1. Na₃LaH₂O₂ (I4/mmm, No. 139): PBEsol, at the ground state's structure estimated energy separation from the Ce³⁺ 5d state to the conduction band minimum 0.29 eV